When Ga6N2As3Sb (P3m1) is calculated with PET-MAD-S 1.6 (machine-learned potential), the unit cell volume is 235.9 Å³ and the number of atoms in the cell is 12.
We ran MACE-MPA-0 (machine-learned potential) on TaW (I4_1/amd) and found that its unit cell volume is 271.9 Å³ and its number of atoms in the cell is 16.